We ran r2SCAN + SOC on electron carriers in NOTa (C2/m) and found that its Seebeck coefficient at 600 K (doping 1e+18 per cm³) is -698 μV/K, its Seebeck coefficient at 600 K (doping 1e+19 per cm³) is -500 μV/K, its Seebeck coefficient at 600 K (doping 1e+20 per cm³) is -303 μV/K and its Seebeck coefficient at 600 K (doping 1e+21 per cm³) is -123 μV/K.

When Al3CuNb2 (R-3m) is calculated with r2SCAN, the elastic constant (C11) is 326 GPa, the elastic constant (C12) is 68.6 GPa, the elastic constant (C13) is 82.2 GPa, the elastic constant (C33) is 351 GPa, the elastic constant (C44) is 124 GPa and the elastic constant (C14) is -5.1 GPa.

When mobile holes (h⁺) in CuSe3SrY (Cmcm) is calculated with HSE06 + SOC, the Seebeck coefficient at 300 K (doping 1e+18 per cm³) is 449 μV/K, the Seebeck coefficient at 300 K (doping 1e+19 per cm³) is 262 μV/K, the Seebeck coefficient at 300 K (doping 1e+20 per cm³) is 125 μV/K and the Seebeck coefficient at 300 K (doping 1e+21 per cm³) is 37 μV/K.

We ran r2SCAN on Y3RhSn3 (C2/m) and found that its states at the Fermi level is 0.58 per eV per atom.

We ran r2SCAN on Mn12Sc (I-4m2) and found that its field gradient Vzz (Sc) is 0.37 ×10²¹ V/m², its field gradient's asymmetry (Sc) is 0.00, its quadrupole coupling size (Sc) is 1.96 MHz and its highest NQR line (Sc) is 0.419 MHz.

When I-42d ZnSnP2(101)/I-42d ZnSiAs2(101), fit 2 is calculated with HSE06 (remark: not checked against measurements), the valence offset (film less substrate) is -0.20 eV and the conduction offset (film less substrate) is -0.17 eV.

We ran r2SCAN + SOC on NaORb (P4/nmm) and found that its r2SCAN gap with the coupling is 2.90 eV.

When Br2CuS2Se4 (P-1) is calculated with HSE06, the theoretical least direct gap is 1.40 eV.